r2SCAN+rVV10 predicts that CaAuScTe3 (space group Cmcm) has a mean Bader effective charge Q$_{B}$ of Ca of 1.49 e, a mean Bader effective charge Q$_{B}$ of Au of -0.50 e, a mean Bader effective charge Q$_{B}$ of Sc of 1.70 e and a mean Bader effective charge Q$_{B}$ of Te of -0.90 e.
DFT-HSE06 predicts that the complex formed by platinum on a lattice site and germanium on a lattice site in diamond cubic elemental silicon (space group Fd$\bar{3}$m, cubic) has an E$_{b}$ (positive if bound) for Ge$_{\mathrm{Si}}^{0}$ + Pt$_{\mathrm{Si}}^{2+}$ ⇌ (Ge$_{\mathrm{Si}}$–Pt$_{\mathrm{Si}}$)$^{2+}$ of -0.01 eV, an E$_{b}$ (positive if bound) for Ge$_{\mathrm{Si}}^{0}$ + Pt$_{\mathrm{Si}}^{1+}$ ⇌ (Ge$_{\mathrm{Si}}$–Pt$_{\mathrm{Si}}$)$^{1+}$ of -0.06 eV, an E$_{b}$ (positive if bound) for Ge$_{\mathrm{Si}}^{0}$ + Pt$_{\mathrm{Si}}^{0}$ ⇌ (Ge$_{\mathrm{Si}}$–Pt$_{\mathrm{Si}}$)$^{0}$ of -0.08 eV and an E$_{b}$ (positive if bound) for Ge$_{\mathrm{Si}}^{0}$ + Pt$_{\mathrm{Si}}^{1-}$ ⇌ (Ge$_{\mathrm{Si}}$–Pt$_{\mathrm{Si}}$)$^{1-}$ of -0.14 eV.